Computed values

triclinic NaO12Ru2V3 [P-1] by r²SCAN+U → net moment 0.00 μB/formula unit
tetragonal Al2CoCu [P4/mmm] by PBEsol → magnetic moment 0.00 μB/formula unit